Calculated properties

Within r2SCAN meta-GGA, La₂Pt₅B [I4mm, #107] is found to have an unscreened Drude plasma energy of 4.18 eV, a smallest principal value of unscreened ħω_p of 2.47 eV, an energy of the lowest-lying plasmon of 11.93 eV, a solar absorptance of an opaque sample of 45 %, a visible transmittance T_vis at a film thickness of 10 nm of 24 % and a hyperbolic bandwidth of 0.15 eV.
YScFe₁₀ [Pmmm, #47] was studied in r2SCAN meta-GGA, where its average Y Bader charge equals 1.66 e, its average Sc Bader charge equals 1.60 e and its average Fe Bader charge equals -0.33 e.
Within HSE06 hybrid DFT, Ti₂W₁₀Al₃Cu [Fmm2, #42] ((001) biaxial strain, ε∥ = +4.5%, ε⊥ = 0) is found to have a calculated energy gap of 0.00 eV.
C₂₄H₂₆CuO₄ [P1̄, #2] was studied in r2SCAN+rVV10, where its hole effective mass at 17° from the normal to the bc plane equals 34 m_e.
Within r2SCAN meta-GGA, LaNiCu₂Al₄ [R3̄m, #166] is found to have an electric field gradient Vzz at La of 1.50 ×10²¹ V/m², a η of the EFG at La of 0.00, a La quadrupolar coupling magnitude of 7.46 MHz, a highest zero-field quadrupole resonance frequency of the La nuclei of 1.60 MHz, an electric field gradient Vzz at Ni of -1.09 ×10²¹ V/m² and a η of the EFG at Ni of 0.00.
Within r2SCAN meta-GGA, La₄RuAg₂ [C2/m, #12] is found to have a ħω_p of 2.65 eV, a root-mean-square Fermi velocity of 3.11 ×10⁵ m/s, a ρ0 × λ of 23.4 ×10⁻¹⁶ Ω m², a lowest Drude plasma frequency of 2.47 eV, a largest principal plasma frequency of 2.79 eV and a ρ0λ along the best axis of 21.6 ×10⁻¹⁶ Ω m².
The 119Sn Mössbauer parameters of Er₂Ni₂Sn [P4/mbm, #127] was studied in r2SCAN meta-GGA, where its Sn isomer shift relative to CaSnO₃ or SnO₂ equals 1.71 mm/s, its Sn Mössbauer ΔEQ equals -0.86 mm/s, its electric field gradient Vzz at Sn equals 10.4 ×10²¹ V/m² and its η of the EFG at Sn equals 0.00.
Within HSE06 hybrid DFT, Ti₃Sn₂O₁₀(110) surface [Cmm2, #35] (outermost layer 5 O, subsurface Ti₄Sn, from the bulk band edges) is found to have a surface electron affinity of 5.20 eV.
P-type transport in SrCaAs₂ [P6̄2m, #189] was studied in r2SCAN + SOC (remark: The undoped crystal's own electrons and holes change the coefficient by 10 μV/K or more up to 10¹⁸ per cm³ at 300 K, up to 10¹⁹ at 600 K and up to 10²⁰ at 900 K, and the second set's often at heavier doping and lower temperature too. Those values, of which some even have their sign reversed, hang on the gap, and on giving electrons and holes the same relaxation time. r2SCAN usually makes a gap too narrow. HSE06 gives these bands a gap of 0.57 eV), where its 600 K Seebeck coefficient when doped to 1e+18 carriers per cubic centimeter equals -195 μV/K, its 600 K Seebeck coefficient when doped to 1e+19 carriers per cubic centimeter equals 38 μV/K, its 600 K Seebeck coefficient when doped to 1e+20 carriers per cubic centimeter equals 155 μV/K and its 600 K Seebeck coefficient when doped to 1e+21 carriers per cubic centimeter equals 59 μV/K.
Within r2SCAN meta-GGA, TmPt₇Sb₂ [I4/mmm, #139] is found to have a density ρ of 16.13 g/cm3, an energy above the convex hull of competing phases of 12 meV/atom and a DOS at the Fermi level of 0.27 per eV per atom.
ScMn6Ge6 [Immm] was studied in r2SCAN meta-GGA, where its avg. Bader vol. (Sc) equals 10.9 Å³, its avg. Bader vol. (Mn) equals 11.6 Å³ and its avg. Bader vol. (Ge) equals 17.2 Å³.
Within HSE06 hybrid DFT, Rb₃FeO₃ [C2/m, #12] is found to have a largest unsigned sphere-projected magnetic moment among iron sites of 3.70 Bohr magnetons and a largest unsigned sphere-projected magnetic moment among oxygen sites of 0.22 Bohr magnetons.
Ba₂TbAg₅S₆ [C2/m, #12] was studied in r2SCAN meta-GGA, where its effective mass of electrons along the crystallographic b axis equals 0.34 m_e, its electron effective mass me* at 16° to [101̄] equals 0.57 m_e and its electron effective mass at 21° from the normal to the ab plane equals 1.7 m_e.
Within r2SCAN+rVV10 with HSE06 band edges, a Br dopant on a S site (Br(S)) in PtP₂S₆ [C2, #5] (4c site (0.24, -0.0, 0.76)) is found to have a ZPL energy for hole capture by the 0 charge state of 0.96 eV, a lattice relaxation energy for hole capture by the 0 charge state of 0.30 eV, an avg. phonon energy (h⁺ capture at q = 0) of 26 meV, a lower limit of the Huang-Rhys parameter for hole capture at q = 0 of 11.6, a crossing-point barrier for nonradiative multiphonon hole capture by the center in charge state 0 of 0.36 eV and a photoluminescence peak energy for radiative recombination of a valence-band hole with the defect in charge state 0 of 0.66 eV.
Within r2SCAN + SOC, p-type transport in AgAlSiSe₄ [I4̄, #82] is found to have a 600 K Seebeck coefficient when doped to 1e+18 carriers per cubic centimeter of 722 μV/K, a 600 K Seebeck coefficient when doped to 1e+19 carriers per cubic centimeter of 524 μV/K, a 600 K Seebeck coefficient when doped to 1e+20 carriers per cubic centimeter of 328 μV/K and a 600 K Seebeck coefficient when doped to 1e+21 carriers per cubic centimeter of 146 μV/K.
Sr2Mg6Ge3 [P-62m] was studied in r2SCAN meta-GGA, where its electric field gradient Vzz at Sr equals -1.14 ×10²¹ V/m², its η of the EFG at Sr equals 0.00, its Sr quadrupolar coupling magnitude equals 8.42 MHz, its highest zero-field quadrupole resonance frequency of the Sr nuclei equals 1.40 MHz, its electric field gradient Vzz at Ge equals -4.38 ×10²¹ V/m² and its η of the EFG at Ge equals 0.72.